r2SCAN meta-GGA predicts that Co1 Ni3 Sc2 in R-3m, #166 has a mass per unit volume of 6.67 g cm⁻³.

r2SCAN meta-GGA gives Hf4 N1 O1 in I4_1md, #109 a V_zz at the O nucleus of 1.65 ×10²¹ V/m², an electric field gradient asymmetry η at the oxygen nucleus of 0.38, an abs(C_Q) for O of 1.02 MHz, a frequency of the uppermost O NQR line of 0.298 MHz, a V_zz at the N nucleus of 0.85 ×10²¹ V/m² and an electric field gradient asymmetry η at the nitrogen nucleus of 0.05.

r2SCAN meta-GGA predicts that Ba1 Ca1 O7 Pa2 in I-4m2, #119 has a DOS effective mass m_d* of the conduction band of 20 mₑ, a conduction band effective density of states N_c at room temperature of 2.2e+21 cm⁻³, a CB1–CB2 separation of 0.00 eV, a hole effective mass m_h* of 1.6 mₑ, a density of states effective mass of holes of 5.2 mₑ and a hole effective density of states (Nv) at room temperature of 3e+20 cm⁻³.

r2SCAN meta-GGA predicts that the Mössbauer signal from 119Sn nuclei in Au1 Pd1 Sn2 Sr1 in P4/nmm, #129 has an average isomer shift relative to CaSnO3 or SnO2 of 1.90 mm/s.

r2SCAN+rVV10 predicts that As1 Ir1 S3 in P1, #1 has a mass per unit volume of 6.11 g cm⁻³, an E_compound − E_competing phases of 48 meV per atom and a cohesive energy per atom of 4.36 eV per atom.

r2SCAN with spin–orbit coupling gives Rb2TaOF5 in I4mm a SOC-induced valence-band spin splitting of 33 meV and a conduction-band spin splitting of 0.00 meV.

DFT (PBEsol) gives ordered Sc0.5In0.5N in Pmma, #51 a formation enthalpy of -0.91 eV per atom.

r2SCAN with HSE06 band edges predicts that GdB6 on H-terminated diamond(110) (remark: this method failed its lab check; 4f levels left out) has a Φ_Bn of 4.28 eV and a Φ_Bp of 1.02 eV.